Simulation summary

Within mBEEF, Hg7SeTe6 (No. 160) (remark: doubtful: it includes the strain energy of another functional's geometry) is found to have a formation enthalpy of -0.2 eV per atom. Within HSE06, Sr3FeSn2O9 (No. 164) is found to have a maximum absolute site-projected moment within Fe spheres of 3.61 Bohr magnetons. Fr2PtSe2 (No. 71) was studied in r2SCAN+rVV10, where its electron density-of-states effective mass equals 2.6 mₑ, its Nc at 300 K equals 1.1e+20 cm⁻³, its ΔE to next CB equals 1.55 eV, its effective mass of a hole (m*h) equals 0.90 mₑ, its density of states effective mass of holes equals 0.88 mₑ and its effective DOS Nv (T = 300 K) equals 2.1e+19 cm⁻³. Within r2SCAN, at 0 K, by one route, wurtzite LaN is found to have a spontaneous polarization of 57.0 μC cm⁻². RhPdIn2 (No. 123) was studied in r2SCAN, where its ωp equals 5.79 eV, its square root of the mean-square Fermi velocity equals 6.63 ×10⁵ m/s, its ρλ equals 11.6 ×10⁻¹⁶ Ω m², its ħω_p,min equals 5.16 eV, its ωp,max equals 6.89 eV and its resistivity × MFP along the best axis equals 9.06 ×10⁻¹⁶ Ω m². Within r2SCAN, BaInAlSi (No. 1) is found to have a mean atomic volume of 28 Å3/atom. Within HSE06, Bi2MnF12 (No. 1) is found to have a calculated electronic band gap of 2.9 eV. Within a fit to the RPA's screening (on r2SCAN's bands), ThOSe (No. 129) is found to have an inverse screening length of 1.38 Å⁻¹. AgCuF4 (No. 14) was studied in r2SCAN+U, where its mean atomic volume equals 13 Å3/atom. Within PBEsol, MgBe2SeS2 (No. 9) (uniaxial strain ε = +1.2% along [001]) is found to have a calculated electronic band gap of 2.7 eV. Within PBEsol, YCr2B6 (No. 71) is found to have a formation enthalpy of -0.6 eV per atom. NaMgTeI (No. 156) was studied in r2SCAN+rVV10, where its zz component of the Na electric-field-gradient tensor in its principal axis system equals -0.034 ×10²¹ V/m², its EFG asymmetry parameter η at the Na site equals 0.00, its magnitude of CQ(Na) equals 0.084 MHz, its highest Na NQR frequency equals 0.042 MHz, its zz component of the Mg electric-field-gradient tensor in its principal axis system equals 0.111 ×10²¹ V/m² and its EFG asymmetry parameter η at the Mg site equals 0.00. GeSiC (Cm) was studied in MACE-MPA-0 (machine-learned potential) (remark: doubtful: it relaxed to a cell whose proportions differ from the given one's by over 8%), where its formation enthalpy equals 0.3 eV per atom. Within r2SCAN shifted to the HSE06 gap, beta-Ge3N4 (No. 176) is found to have an energy at which direct absorption first reaches 1 per micrometre of 4.06 eV, a calculated blueshift of the absorption onset from the bandgap of 0.36 eV, an energy at which direct absorption first reaches 10 per micrometre of 5.30 eV, a direct optical absorption coefficient α at λ = 589 nm of 0.00 per μm and a maximum theoretical PV efficiency for a 0.5-micrometer-thick absorber (direct absorption only) of 0.0 %. K2Au2UTe4 (No. 12) was studied in r2SCAN+rVV10, where its hull distance equals 25 meV atom⁻¹, its cohesion energy equals 3.67 eV per atom, its D_calc equals 7.29 g/cm^3 and its DFT+SOC formation energy equals -0.830 eV per atom. Within r2SCAN, CePd5Al2 (No. 139) is found to have a density of states at the Fermi energy of 0.53 per eV per atom. ZnIn2TeS3 (P1) was studied in r2SCAN + spin-orbit coupling, where its intrinsic electrical conductivity divided by the relaxation time at 900 K equals 0.00040 ×10¹⁸ per Ω m s. Within r2SCAN+rVV10, RhIn6Bi2 (No. 189) is found to have a free-carrier plasma energy without interband screening of 5.01 eV, a lowest bulk plasmon energy of 12.13 eV, a LSPR quality factor −ε′/ε″ (λ = 633 nm) of 0.50, an opaque-surface solar absorptance α_sol of 28 %, a light transmittance τv of a 10 nm layer of 15 % and an energy width ΔE of the hyperbolic window of 0.00 eV. The (001) face of triclinic WO3 was studied in r2SCAN, where its E_surf equals 0.5 J/m^2. Within HSE06, HgBeS2 (P-4m2) is found to have a calculated electronic band gap of 2.1 eV. MgCdZn2S4 (No. 160) (-3.6% strain along [11-20], no Poisson relaxation) was studied in PBEsol, where its static dielectric constant equals 8. Within r2SCAN+U+rVV10, TlCdMnBr5 (No. 15) is found to have a magnitude of CQ(Mn) of 13.2 MHz and a highest Mn NQR frequency of 3.67 MHz. Y2UPuO8 (No. 47) was studied in r2SCAN+U, where its net magnetic moment μ equals 0.3 μ_B/atom. Within r2SCAN+rVV10, a self-trapped electron in AgMg2AlSe4 (I-42m) (remark: no self-trapped carrier was found) is found to have a polaron self-trapping energy of 0.00 eV.